{"compound": "OsCd2K3O6", "space_group": "C2/m, monoclinic", "method": "r2SCAN meta-GGA", "electron effective mass along [100] [m_0]": 0.60, "electron m* (∥ b) [m_0]": 9.3}